Computed values

compound & space group & system & method & remark & result \\
\hline
ZnTaO$_3$F & P$\bar{1}$ & $\mathrm{Vac_{O}}$, Wyckoff 2i, x = 0.24, y = 0.31, z = 0.5, growth conditions giving the defect its lowest formation energy & r2SCAN with HSE06 band edges & further charges may be stable & E$_f$(q = +2, E$_F$ = E$_{VBM}$) -5.97 eV; E$_f$(q = +1, E$_F$ = E$_{VBM}$) -1.44 eV; E$_f$(q = 0, E$_F$ = E$_{VBM}$) 2.24 eV; E$_f$(q = -1, E$_F$ = E$_{VBM}$) 7.06 eV; E$_f$(q = -2, E$_F$ = E$_{VBM}$) 13.11 eV \\
C4H6AgN3 & I-42d & N vacancy (V_N), 8d site (0.02, 0.25, 0.12), in equilibrium with the host's decomposition products & r2SCAN+rVV10 with HSE06 band edges & - & E$_f$(q = +1, E$_F$ = E$_{VBM}$) 3.11 eV; E$_f$(q = 0, E$_F$ = E$_{VBM}$) 4.17 eV; E$_f$(q = -1, E$_F$ = E$_{VBM}$) 6.99 eV \\
HgTe & P3221 & Te vacancy, in the growth that favours it most & r2SCAN+rVV10 with HSE06 band edges & further charges may be stable & E$_f$(q = +2, E$_F$ = E$_{VBM}$) 0.35 eV; E$_f$(q = 0, E$_F$ = E$_{VBM}$) 0.72 eV; E$_f$(q = -1, E$_F$ = E$_{VBM}$) 1.56 eV; E$_f$(q = -2, E$_F$ = E$_{VBM}$) 2.16 eV \\
ZrS$_3$ & P2$_1$/m & $\mathrm{O_{S}}$, at (0.74, 0.25, 0.45), Wyckoff 2e, for the growth condition that minimizes the defect's E$_f$ & r2SCAN+rVV10 with HSE06 band edges & - & E$_f$(q = 0, E$_F$ = E$_{VBM}$) 1.29 eV \\
TlHgGaF6 & P312 & Tl on Hg's site, in the growth that favours it most & r2SCAN with HSE06 band edges & - & E$_f$(q = +1, E$_F$ = E$_{VBM}$) -1.28 eV; E$_f$(q = 0, E$_F$ = E$_{VBM}$) 0.73 eV; E$_f$(q = -1, E$_F$ = E$_{VBM}$) 2.25 eV \\
Dy3AgGeS7 & P63 & Al on Ge's site, in the growth that favours it most & r2SCAN with HSE06 band edges & - & E$_f$(q = +1, E$_F$ = E$_{VBM}$) 1.82 eV; E$_f$(q = 0, E$_F$ = E$_{VBM}$) 1.55 eV; E$_f$(q = -1, E$_F$ = E$_{VBM}$) 1.59 eV \\
MgSeO$_4$ & Cmcm & $\mathrm{Li_{i}}$, reservoirs: phases into which the host would decompose & r2SCAN with HSE06 band edges & further charges may be stable & E$_f$(q = +1, E$_F$ = E$_{VBM}$) -2.16 eV \\
bronze-phase TiO$_2$ & - & $\mathrm{Ti_{i}}$, optimal growth conditions for forming the defect & r2SCAN with HSE06 band edges & further charges may be stable & E$_f$(q = +4, E$_F$ = E$_{VBM}$) -12.45 eV; E$_f$(q = +3, E$_F$ = E$_{VBM}$) -9.52 eV; E$_f$(q = +2, E$_F$ = E$_{VBM}$) -6.06 eV \\
CsHoCdTe$_3$ & Cmcm & $\mathrm{F_{Te}}$, 8f site at (0, 0.38, 0.54), most favorable growth conditions for the defect & r2SCAN+rVV10 with HSE06 band edges & further charges may be stable & E$_f$(q = +1, E$_F$ = E$_{VBM}$) 0.75 eV; E$_f$(q = 0, E$_F$ = E$_{VBM}$) 2.03 eV; E$_f$(q = -1, E$_F$ = E$_{VBM}$) 3.26 eV \\
Ca$_3$Ga$_2$P$_4$ & C2/c & $\mathrm{La_{Ca}}$, 8f site at (0.12, 0.37, 0.98), most favorable growth conditions for the defect & r2SCAN with HSE06 band edges & - & E$_f$(q = +1, E$_F$ = E$_{VBM}$) 0.04 eV \\
SrMg$_3$SiN$_4$ & I4$_1$/a & $\mathrm{Vac_{Sr}}$, optimal growth conditions for forming the defect & r2SCAN with HSE06 band edges & further charges may be stable & E$_f$(q = +2, E$_F$ = E$_{VBM}$) 4.86 eV; E$_f$(q = -1, E$_F$ = E$_{VBM}$) 4.58 eV; E$_f$(q = -2, E$_F$ = E$_{VBM}$) 5.54 eV \\
CuBO$_2$ & I$\bar{4}$2d & $\mathrm{F_{O}}$, optimal growth conditions for forming the defect & r2SCAN with HSE06 band edges & - & E$_f$(q = +1, E$_F$ = E$_{VBM}$) 0.16 eV; E$_f$(q = 0, E$_F$ = E$_{VBM}$) 2.52 eV; E$_f$(q = -1, E$_F$ = E$_{VBM}$) 4.93 eV \\
AlTaO$_4$ & C2/m & $\mathrm{Ta_{i}}$, optimal growth conditions for forming the defect & r2SCAN with HSE06 band edges & - & E$_f$(q = -1, E$_F$ = E$_{VBM}$) 9.63 eV \\
La$_3$CuO$_2$S$_3$ & Pnma & $\mathrm{Mg_{La}}$, growth environment most conducive to this defect, lattice site 4c (0.29, 0.25, 0.39) & r2SCAN with HSE06 band edges & further charges may be stable & E$_f$(q = 0, E$_F$ = E$_{VBM}$) 1.56 eV; E$_f$(q = -1, E$_F$ = E$_{VBM}$) 1.68 eV \\
AuInS & P2$_1$/c & $\mathrm{S_{i}}$, optimal growth conditions for forming the defect & r2SCAN with HSE06 band edges & further charges may be stable & E$_f$(q = 0, E$_F$ = E$_{VBM}$) 1.72 eV; E$_f$(q = -1, E$_F$ = E$_{VBM}$) 3.95 eV; E$_f$(q = -2, E$_F$ = E$_{VBM}$) 5.42 eV \\
BaSbO$_2$Cl & Cmcm & $\mathrm{Te_{Sb}}$, optimal growth conditions for forming the defect & r2SCAN with HSE06 band edges & further charges may be stable & E$_f$(q = +1, E$_F$ = E$_{VBM}$) -0.87 eV; E$_f$(q = 0, E$_F$ = E$_{VBM}$) 1.83 eV; E$_f$(q = -1, E$_F$ = E$_{VBM}$) 4.57 eV; E$_f$(q = -2, E$_F$ = E$_{VBM}$) 7.93 eV; E$_f$(q = -3, E$_F$ = E$_{VBM}$) 11.05 eV \\
La3ZnAlS7 & P6_3 & substitutional In impurity at the Zn site (In_Zn), under the most favorable growth conditions for the defect & r2SCAN with HSE06 band edges & further charges may be stable & E$_f$(q = +1, E$_F$ = E$_{VBM}$) -1.12 eV; E$_f$(q = 0, E$_F$ = E$_{VBM}$) 1.11 eV; E$_f$(q = -1, E$_F$ = E$_{VBM}$) 3.43 eV \\
skutterudite IrP$_3$ & - & $\mathrm{Ge_{P}}$, optimal growth conditions for forming the defect & r2SCAN with HSE06 band edges & - & E$_f$(q = 0, E$_F$ = E$_{VBM}$) 0.14 eV; E$_f$(q = -1, E$_F$ = E$_{VBM}$) 0.15 eV \\
BaAl$_2$Sb$_2$O$_7$ & R32 & $\mathrm{Sb_{Al}}$, optimal growth conditions for forming the defect & r2SCAN with HSE06 band edges & further charges may be stable & E$_f$(q = +2, E$_F$ = E$_{VBM}$) -1.45 eV; E$_f$(q = +1, E$_F$ = E$_{VBM}$) -0.36 eV; E$_f$(q = 0, E$_F$ = E$_{VBM}$) 1.14 eV \\
C16H17N3O4 & P-1 & O vacancy, site 2i at 0.39 0.95 0.74, in equilibrium with the phases into which the crystal would decompose & r2SCAN+rVV10 with HSE06 band edges & Its formation energy is below zero at every Fermi level, so either the crystal takes up this defect in bulk, or a competing phase that would limit it isn't listed & E$_f$(q = 0, E$_F$ = E$_{VBM}$) -0.81 eV \\
Sr$_2$Al$_6$O$_{11}$ & Pnnm & $\mathrm{H_{i}}$, optimal growth conditions for forming the defect & r2SCAN with HSE06 band edges & - & E$_f$(q = +1, E$_F$ = E$_{VBM}$) -1.44 eV; E$_f$(q = 0, E$_F$ = E$_{VBM}$) 3.17 eV; E$_f$(q = -1, E$_F$ = E$_{VBM}$) 6.09 eV \\
Ga$_2$GeSe & I$\bar{4}$2d & $\mathrm{Se_{i}}$, optimal growth conditions for forming the defect & r2SCAN with HSE06 band edges & - & E$_f$(q = +2, E$_F$ = E$_{VBM}$) 2.65 eV; E$_f$(q = +1, E$_F$ = E$_{VBM}$) 3.11 eV; E$_f$(q = 0, E$_F$ = E$_{VBM}$) 3.04 eV; E$_f$(q = -1, E$_F$ = E$_{VBM}$) 4.61 eV; E$_f$(q = -2, E$_F$ = E$_{VBM}$) 5.57 eV \\
Ti$_2$Ir$_2$BiAs & Pm & $\mathrm{O_{As}}$, 1b lattice site, (x, y, z) = (0.12, 0.5, 0.88), growth limit where this defect forms most easily & r2SCAN with HSE06 band edges & further charges may be stable & E$_f$(q = 0, E$_F$ = E$_{VBM}$) 5.89 eV; E$_f$(q = -1, E$_F$ = E$_{VBM}$) 6.07 eV; E$_f$(q = -2, E$_F$ = E$_{VBM}$) 6.89 eV; E$_f$(q = -3, E$_F$ = E$_{VBM}$) 7.74 eV \\
RbGaCr$_2$O$_8$ & C2/m & $\mathrm{H_{i}}$, reservoirs: phases into which the host would decompose & r2SCAN with HSE06 band edges & - & E$_f$(q = +1, E$_F$ = E$_{VBM}$) -1.23 eV; E$_f$(q = 0, E$_F$ = E$_{VBM}$) 1.02 eV; E$_f$(q = -1, E$_F$ = E$_{VBM}$) 4.36 eV \\
MgCdTe2 & P3m1 & Mg on Cd's site, in the growth that favours it most & r2SCAN+rVV10 with HSE06 band edges & - & E$_f$(q = +2, E$_F$ = E$_{VBM}$) 0.88 eV; E$_f$(q = 0, E$_F$ = E$_{VBM}$) -0.01 eV \\
CdInPS & R3m & In vacancy, in the growth that favours it most & r2SCAN+rVV10 with HSE06 band edges & further charges may be stable & E$_f$(q = -3, E$_F$ = E$_{VBM}$) 7.01 eV \\
SrMg$_3$TiN$_4$ & I4$_1$/a & $\mathrm{C_{N}}$, 16f site at (0.08, 0.08, 0.69), most favorable growth conditions for the defect & r2SCAN with HSE06 band edges & - & E$_f$(q = +1, E$_F$ = E$_{VBM}$) 1.13 eV; E$_f$(q = 0, E$_F$ = E$_{VBM}$) 1.86 eV; E$_f$(q = -1, E$_F$ = E$_{VBM}$) 3.31 eV \\
2H delafossite YCuO$_2$ & - & $\mathrm{Y_{i}}$, optimal growth conditions for forming the defect & r2SCAN with HSE06 band edges & - & E$_f$(q = +3, E$_F$ = E$_{VBM}$) 0.98 eV; E$_f$(q = +2, E$_F$ = E$_{VBM}$) 2.64 eV; E$_f$(q = +1, E$_F$ = E$_{VBM}$) 4.67 eV; E$_f$(q = 0, E$_F$ = E$_{VBM}$) 7.13 eV \\
Wadsley–Roth Nb$_9$O$_{21}$(PO$_4$) & I$\bar{4}$ & $\mathrm{O_{i}}$, optimal growth conditions for forming the defect & r2SCAN with HSE06 band edges & By its imaginary polar vibration the perfect crystal would distort at 0 K, and these numbers are for the undistorted form & E$_f$(q = +2, E$_F$ = E$_{VBM}$) 0.05 eV; E$_f$(q = +1, E$_F$ = E$_{VBM}$) 0.45 eV; E$_f$(q = 0, E$_F$ = E$_{VBM}$) 1.98 eV; E$_f$(q = -1, E$_F$ = E$_{VBM}$) 5.02 eV; E$_f$(q = -2, E$_F$ = E$_{VBM}$) 6.70 eV \\
NdPS & Pnma & interstitial H, in the growth that favours it most & r2SCAN with HSE06 band edges & - & E$_f$(q = +1, E$_F$ = E$_{VBM}$) 0.55 eV; E$_f$(q = 0, E$_F$ = E$_{VBM}$) 1.29 eV; E$_f$(q = -1, E$_F$ = E$_{VBM}$) 2.60 eV \\
Rb$_2$SbB$_3$O$_8$ & P2$_1$/c & $\mathrm{Si_{B}}$, at (0.1, 0.17, 0.71), Wyckoff 4e, for the growth condition that minimizes the defect's E$_f$ & r2SCAN with HSE06 band edges & further charges may be stable & E$_f$(q = +1, E$_F$ = E$_{VBM}$) -2.39 eV \\
Rb2Cd(SeO3)2 & R-3m & interstitial H, in the growth that favours it most & r2SCAN with HSE06 band edges & further charges may be stable & E$_f$(q = +1, E$_F$ = E$_{VBM}$) -1.35 eV; E$_f$(q = 0, E$_F$ = E$_{VBM}$) 2.09 eV; E$_f$(q = -1, E$_F$ = E$_{VBM}$) 5.41 eV \\